CrISe (space group P4_2/mmc) by r2SCAN+rVV10 => conventional cell volume (Z = 4) 312.1 Å³